Computed values

Formula & System & Theory & Remark & Effective correlation energy U (charge 0) [eV] & Effective correlation energy U (charge -1) [eV] \\
\hline
amorphous Al2O3 & Fe on Al's site, mean over sites & HSE06 hybrid DFT & this method failed its lab check; a learned potential made the glass & 2.90 & 2.37 \\